We ran r2SCAN, with independent particles on FeNi6 (space group R-3) and found that its film's extinction coefficient k at 248 nm is 1.91 and its film's refractive index n at 248 nm is 1.25.